- Ba2ScO3F (I4mm), electrons: r2SCAN + SOC largest ratio of power factor to scattering time at 900 K with a thermopower of at least 100 μV/K in magnitude 15 ×10¹⁰ W/(m K² s)
- orthorhombic Ba₄Ti₃O₁₀ (barium titanium oxide) (Fmm2, orthorhombic), conduction-band electrons: r2SCAN + SOC maximum S²σ/τ at 300 K 8.8 ×10¹⁰ W/(m K² s), maximum S²σ/τ at 600 K 18 ×10¹⁰ W/(m K² s), maximum S²σ/τ at 900 K 37 ×10¹⁰ W/(m K² s)
- Ga2Se5 (C2/m), electrons: r2SCAN + SOC maximum S²σ/τ at 300 K 6.7 ×10¹⁰ W/(m K² s), maximum S²σ/τ at 600 K 21 ×10¹⁰ W/(m K² s), maximum S²σ/τ at 900 K 35 ×10¹⁰ W/(m K² s)
- trigonal bismuth triiodide (P3̄1m, trigonal), positive charge carriers (holes): r2SCAN + SOC (remark: The undoped crystal's own electrons and holes change the coefficient by 10 μV/K or more up to 10¹⁸ per cm³ at 900 K, and the second set's often at heavier doping and lower temperature too. Those values hang on the gap, and on giving electrons and holes the same relaxation time. r2SCAN usually makes a gap too narrow. HSE06 gives these bands a gap of 1.53 eV) maximum S²σ/τ at 300 K 13 ×10¹⁰ W/(m K² s), maximum S²σ/τ at 600 K 22 ×10¹⁰ W/(m K² s), maximum S²σ/τ at 900 K 27 ×10¹⁰ W/(m K² s)
- orthorhombic HgBeS₂ (mercury beryllium sulfide) (Pna2₁, orthorhombic), positive charge carriers (holes): r2SCAN + SOC maximum S²σ/τ at 300 K 9.1 ×10¹⁰ W/(m K² s), maximum S²σ/τ at 600 K 27 ×10¹⁰ W/(m K² s), maximum S²σ/τ at 900 K 40 ×10¹⁰ W/(m K² s)
- monoclinic In(TeO₃)F (P2₁/c, monoclinic), positive charge carriers (holes): HSE06 + SOC maximum S²σ/τ at 300 K 6.5 ×10¹⁰ W/(m K² s), maximum S²σ/τ at 600 K 12 ×10¹⁰ W/(m K² s), maximum S²σ/τ at 900 K 15 ×10¹⁰ W/(m K² s)
- monoclinic SbS₂ (C2/m, monoclinic), positive charge carriers (holes): r2SCAN + SOC (remark: The undoped crystal's own electrons and holes change the coefficient by 10 μV/K or more up to 10¹⁹ per cm³ at 900 K, and the second set's often at heavier doping and lower temperature too. Those values hang on the gap, and on giving electrons and holes the same relaxation time. r2SCAN usually makes a gap too narrow. HSE06 gives these bands a gap of 1.34 eV) maximum S²σ/τ at 300 K 32 ×10¹⁰ W/(m K² s), maximum S²σ/τ at 600 K 65 ×10¹⁰ W/(m K² s), maximum S²σ/τ at 900 K 81 ×10¹⁰ W/(m K² s)
- Sr-hardystonite (strontium zinc silicate), conduction-band electrons: HSE06 + SOC maximum S²σ/τ at 300 K 2.8 ×10¹⁰ W/(m K² s), maximum S²σ/τ at 600 K 7.6 ×10¹⁰ W/(m K² s), maximum S²σ/τ at 900 K 14 ×10¹⁰ W/(m K² s)
- monoclinic SrBi₂F₈ (strontium bismuth fluoride) (C2/m, monoclinic), positive charge carriers (holes): HSE06 + SOC maximum S²σ/τ at 300 K 10 ×10¹⁰ W/(m K² s), maximum S²σ/τ at 600 K 20 ×10¹⁰ W/(m K² s), maximum S²σ/τ at 900 K 26 ×10¹⁰ W/(m K² s)
- IrAsP (P21/c), electrons: HSE06 + SOC maximum S²σ/τ at 300 K 5.7 ×10¹⁰ W/(m K² s), maximum S²σ/τ at 600 K 23 ×10¹⁰ W/(m K² s), maximum S²σ/τ at 900 K 43 ×10¹⁰ W/(m K² s)
- tetragonal Ag₂BeSnSe₄ (silver beryllium tin selenide) (I4̄2m, tetragonal), positive charge carriers (holes): r2SCAN + SOC (remark: The undoped crystal's own electrons and holes change the coefficient by 10 μV/K or more up to 10¹⁸ per cm³ at 300 K, up to 10¹⁹ at 600 K and up to 10²⁰ at 900 K, and the second set's often at heavier doping and lower temperature too. Those values, of which some even have their sign reversed, hang on the gap, and on giving electrons and holes the same relaxation time. r2SCAN usually makes a gap too narrow. HSE06 gives these bands a gap of 0.64 eV) maximum S²σ/τ at 300 K 16 ×10¹⁰ W/(m K² s), maximum S²σ/τ at 600 K 39 ×10¹⁰ W/(m K² s), maximum S²σ/τ at 900 K 54 ×10¹⁰ W/(m K² s)
- tetragonal germanium monosulfide (P4/nmm, tetragonal), conduction-band electrons: HSE06 + SOC maximum S²σ/τ at 300 K 57 ×10¹⁰ W/(m K² s), maximum S²σ/τ at 600 K 130 ×10¹⁰ W/(m K² s), maximum S²σ/τ at 900 K 210 ×10¹⁰ W/(m K² s)